Computed values

CoF6NiZn (space group P-31c) / r²SCAN+U / isochoric specific heat at 298 K: 0.644 J/(g K)
Ba2YFe3O8 (space group P4/mmm), at 300 K / r²SCAN+U / lattice thermal conductivity (a): 5.6 W/(m K) / lattice thermal conductivity (b): 5.6 W/(m K) / lattice thermal conductivity (c): 2.4 W/(m K)
CoNb4S8 (space group P6_3/mmc) / DFT-r2SCAN / magnetic moment: 0.00 μB/atom
Ge3Si (space group P3m1) / DFT-HSE06 / theoretical least direct gap: 0.62 eV / theoretical band gap with spin-orbit coupling: 0.53 eV / density: 4.61 g/cm³ / energy above competing phases: 27 meV/atom
AgINi2O6 (space group R3) / PET-OMat-S (machine-learned potential) (remark: not the ground state) / lowest optical phonon at the zone centre (negative if imaginary): 74.95 cm⁻¹
C3Ga3Ta4Ti2 (space group C2/c) / DFT-r2SCAN / theoretical band gap with spin-orbit coupling: 0.00 eV
SSeSr5Te3 (space group Cm) / DFT-HSE06 / volume: 34.0 Å³/atom
O7Ru2Tb2 pyrochlore / DFT-r2SCAN (remark: 4f levels left out; 4f moments left out) / gap slope with pressure: -3.5 meV/GPa / theoretical gap slope with log volume: 0.74 eV / theoretical least direct gap slope with log volume: 0.74 eV / log moment slope with log volume: 0.41 / hydrostatic bulk modulus: 212 GPa
As2Cu2LaSr (space group P-3m1), Sc substitutional on Sr, site fraction 1/4 / SG4 (remark: doubtful: it includes the strain energy of another functional's geometry) / substitution energy: 0.84 eV
BaCuGdSe3 (space group Cmcm) / r²SCAN+rVV10 / band centre from the valence band top (filled shells, Cu 3d): -1.80 eV / electrons per atom (filled shells, Se 4p): 5.0 / band centre from the valence band top (filled shells, Se 4p): -2.62 eV
CaCu2Si2Y (space group P-3m1) / DFT-r2SCAN / field gradient Vzz (Ca): -1.09 ×10²¹ V/m² / field gradient's asymmetry (Ca): 0.00 / quadrupole coupling size (Ca): 1.08 MHz / highest NQR line (Ca): 0.231 MHz / field gradient Vzz (Y): -1.19 ×10²¹ V/m² / field gradient's asymmetry (Y): 0.00
Cl8Ge2SnZn (space group P-1) / r²SCAN+rVV10 / hole density of states mass: 4.1 m_e / effective density of valence states at 300 K: 2.1e+20 per cm³ / distance to the next valence band: 0.29 eV